{"formula": "Ca4SrBaP2As2", "sg": "I4mm", "case": "in the unit cell of BaSrCa4P2Sb2", "xc": "DFT (r2SCAN)", "calculated minimum direct band gap [eV]": 1.880}
{"formula": "SnZn2SiAs4", "sg": "I-42m", "xc": "TASK", "calculated minimum direct band gap [eV]": 0.822}
{"formula": "AuCa2O2Cl", "sg": "R-3m", "case": "(0001) plane strained biaxially by -1%", "xc": "RS-DDH", "calculated minimum direct band gap [eV]": 4.752}
{"formula": "TiNb2HfO8", "sg": "Cmm2", "case": "(010)-oriented surface, film thickness 10.1 Å", "xc": "hybrid DFT (HSE06)", "calculated minimum direct band gap [eV]": 0.386, "max. atomic spin moment m_s [Bohr magnetons]": 0.684}